First-principles data

* cubic U6Fe16Si7C (Fm-3m): r2SCAN meta-GGA ρ_calc 9.96 g/cc
* rhombohedral ordered Sr0.5Ca0.5TiO3 (R3): r2SCAN meta-GGA ρ_calc 4.206 g/cc, average nearest-neighbor distance 1.981 Å, unit-cell edge length a 5.332 Å, c 15.37 Å, average distance between Ca and its 6 nearest neighbours 2.348 Å, average distance between Sr and its 6 nearest neighbours 2.517 Å
* Ca4BiS2I (I4/mmm): r2SCAN meta-GGA ρ_calc 4.034 g/cc, average nearest-neighbor distance 3.031 Å, unit-cell edge length a 6.113 Å, c 12.34 Å, ⟨d⟩ from the S site to its 6 NNs 3.067 Å
* orthorhombic K4ZnBi2 (C2221): r2SCAN+rVV10 ρ_calc 3.81 g/cc, E_compound − E_competing phases -25 meV/atom, E_coh per atom 1.96 eV/atom
* NiAs-type CrSe (P63/mmc): r2SCAN meta-GGA ρ_calc 5.65 g/cc, E_compound − E_competing phases 38 meV/atom, E_coh per atom 3.69 eV/atom, density of states at the Fermi level 0.32 per eV per atom; vs measured: density = 6.1 g/cm³
* Fe66Zr18B16 glass (at.%): r2SCAN meta-GGA (remark: a learned potential made the glass) density d 7.16 g/cc
* trigonal HgCd5S3Se3 (P3m1): r2SCAN meta-GGA ρ_calc 5.577 g/cc, average nearest-neighbor distance 2.590 Å, unit-cell edge length a 4.252 Å, c 20.83 Å, ⟨d⟩ from the Cd site to its 4 NNs 2.609 Å
* tetragonal La2YO3TeI (P4/nmm): r2SCAN meta-GGA ρ_calc 5.96 g/cc, E_compound − E_competing phases 26 meV/atom, E_coh per atom 6.18 eV/atom
* monoclinic In2AlGa3As4Sb2 (Cm): r2SCAN meta-GGA ρ_calc 5.208 g/cc, average nearest-neighbor distance 2.538 Å, unit-cell edge length a 18.44 Å, cell length b 4.230 Å, c 8.487 Å, β (conventional cell) 103.6 deg
* orthorhombic SrLa2ZnO5 (Pbcm): r2SCAN meta-GGA ρ_calc 6.59 g/cc, E_coh per atom 5.80 eV/atom
* triclinic Sc23WSe24S24 (P1): r2SCAN meta-GGA ρ_calc 4.22 g/cc, E_compound − E_competing phases 100 meV/atom, E_coh per atom 4.85 eV/atom, density of states at the Fermi level 0.00 per eV per atom
* Fe67Ta5B22C6 glass (at.%): r2SCAN meta-GGA (remark: a learned potential made the glass) density d 8.00 g/cc
* orthorhombic perovskite SrNbO3: r2SCAN meta-GGA ρ_calc 5.80 g/cc
* orthorhombic Zr3Co2CuSn3 (Imm2): r2SCAN meta-GGA ρ_calc 7.72 g/cc, E_compound − E_competing phases -25 meV/atom, E_coh per atom 4.96 eV/atom, density of states at the Fermi level 0.68 per eV per atom
* amorphous Si77B12Zr11 oxide: r2SCAN+rVV10 (remark: a learned potential made the glass) volumetric mass density 2.525 g/cc, elastic modulus 62.246 GPa, average cation CN 3.990, average distance between bonded atoms 1.651 Å, E_form -2.984 eV/atom
* tetragonal perovskite SrSnO3: r2SCAN meta-GGA ρ_calc 6.38 g/cc, E_compound − E_competing phases 7 meV/atom, E_coh per atom 5.19 eV/atom; vs measured: SrSnO3 (orthorhombic, Pnma): density = 6.56 g/cm³ (powder, X-ray density)
* tetragonal Li2HfGe2 (I4/mmm): DFT (PBEsol) ρ_calc 7.06 g/cc, E_compound − E_competing phases 124 meV/atom, density of states at the Fermi level 0.49 per eV per atom
* tetragonal SrCu2Ga8 (I4/mmm): r2SCAN meta-GGA ρ_calc 6.47 g/cc, E_compound − E_competing phases 19 meV/atom, E_coh per atom 3.19 eV/atom, density of states at the Fermi level 0.29 per eV per atom
* monoclinic Y3ScSi3 (P21/c): r2SCAN meta-GGA ρ_calc 4.16 g/cc, E_compound − E_competing phases 18 meV/atom, E_coh per atom 5.18 eV/atom, density of states at the Fermi level 0.40 per eV per atom
* rhombohedral ordered LaTe0.5S0.5 (R-3m): DFT (PBEsol) ρ_calc 6.406 g/cc, average nearest-neighbor distance 2.976 Å, unit-cell edge length a 4.263 Å, c 21.61 Å, ⟨d⟩ from the La site to its 3 NNs 2.893 Å
* cubic ScRu2Ga (Fm-3m): r2SCAN meta-GGA ρ_calc 8.89 g/cc, E_compound − E_competing phases 55 meV/atom, E_coh per atom 5.32 eV/atom, density of states at the Fermi level 1.13 per eV per atom
* trigonal In2NAs (P3m1): r2SCAN meta-GGA ρ_calc 6.155 g/cc, average nearest-neighbor distance 2.297 Å, unit-cell edge length a 3.889 Å, c 6.563 Å, ⟨d⟩ from the N site to its 4 NNs 2.276 Å
* CsSrBiBr6 (P-31c): HSE06 hybrid DFT ρ_calc 3.651 g/cc, average nearest-neighbor distance 2.986 Å, unit-cell edge length a 7.767 Å, c 15.82 Å, ⟨d⟩ from the Sr site to its 6 NNs 3.061 Å
* cubic CrGe (P213): r2SCAN meta-GGA ρ_calc 7.06 g/cc, E_compound − E_competing phases 69 meV/atom, E_coh per atom 3.62 eV/atom, density of states at the Fermi level 0.36 per eV per atom
* Sc3Se2S2 (C2/m): r2SCAN+rVV10 ρ_calc 4.03 g/cc, E_compound − E_competing phases 2 meV/atom, E_coh per atom 5.56 eV/atom, density of states at the Fermi level 0.28 per eV per atom
* K2AuHgC8 (P-6m2): r2SCAN meta-GGA ρ_calc 4.56 g/cc, E_coh per atom 5.67 eV/atom, density of states at the Fermi level 0.262 per eV per atom
* amorphous Si0.46Al0.37Y0.17O1.55N0.12: a learned potential volumetric mass density 3.061 g/cc, atomic density 76.298 atoms/nm³, average cation coordination 4.530
* monoclinic CdCl3 (C2): DFT (PBEsol) ρ_calc 2.842 g/cc, average nearest-neighbor distance 2.391 Å, ⟨d⟩ from the Cl site to its 2 NNs 2.406 Å
* amorphous Bi16Nb15Te69 oxide: r2SCAN+rVV10 (remark: a learned potential made the glass) volumetric mass density 5.904 g/cc, elastic modulus 50.731 GPa, average cation CN 4.551, average distance between bonded atoms 2.043 Å, E_form -1.446 eV/atom
* Cu60W18B22 glass (at.%): r2SCAN meta-GGA (remark: a learned potential made the glass) volumetric mass density 10.750 g/cc, E_form 0.177 eV/atom
* triclinic Sr3PbHf4Ge4O20 (P-1): r2SCAN meta-GGA ρ_calc 6.63 g/cc, E_compound − E_competing phases 2 meV/atom, E_coh per atom 6.19 eV/atom
* monoclinic RbMnF4 (P21/c): r2SCAN+U ρ_calc 3.90 g/cc, E_compound − E_competing phases -23 meV/atom